DFT results

When NaHF2 (No. 166) is calculated with r²SCAN, the rms displacement along one axis at 0 K (Na) is 0.069 Å, the rms displacement along one axis at 0 K (H) is 0.126 Å and the rms displacement along one axis at 0 K (F) is 0.074 Å.
We ran r²SCAN on BaPdIrO6 (P312) and found that its rms displacement along one axis at 0 K (Ba) is 0.039 Å, its rms displacement along one axis at 0 K (Pd) is 0.032 Å, its rms displacement along one axis at 0 K (Ir) is 0.028 Å and its rms displacement along one axis at 0 K (O) is 0.058 Å.